compound; case; method; remark; shift of the electron barrier (doped less clean) [eV]
Mg substituting for Ga at the Ag(110)/GaAs(110) interface; sheet concentration of 0.73×10¹⁴ atoms/cm²; r²SCAN; "an idealized interface; this method failed its lab check on Si and Ge"; 0.05
Pt substituting for Al at the Al(001)/Si(001) interface; sheet concentration of 1.69×10¹⁴ atoms/cm²; HSE; "an idealized interface; the same calculation in r2SCAN failed its lab check"; -0.02
B in place of Si at the interface of TiSi(001) on Si(111); 1.95×10¹⁴ per cm²; HSE; "another sort of site lies lower; a lone dopant may differ; an idealized interface; the same calculation in r2SCAN failed its lab check"; 0.51
O in place of N at the interface of TiN(111) on GaN(10-10); 3.03×10¹⁴ per cm²; HSE; "a lone dopant may differ; an idealized interface; the same calculation in r2SCAN failed its lab check on Si and Ge"; -0.08
Si substituting for Ga at the Au(001)/GaAs(001) interface; sheet concentration of 1.56×10¹⁴ atoms/cm²; r²SCAN; "a lone dopant may differ; an idealized interface; this method failed its lab check on Si and Ge"; -0.14
NiSi(001)/Si(001) junction with Co replacing Ni at the interface; sheet concentration of 1.12×10¹⁴ atoms/cm²; r²SCAN; "an idealized interface; this method failed its lab check"; -0.03
germanium substitution for gallium at the NiAl(001)/GaAs(001) interface; sheet concentration of 0.78×10¹⁴ atoms/cm²; r²SCAN; "an idealized interface; this method failed its lab check on Si and Ge"; -0.20
phosphorus replacing silicon at the interface between TiN(001) and Si(001); sheet concentration of 0.67×10¹⁴ atoms/cm²; r²SCAN; "an idealized interface; this method failed its lab check"; -0.14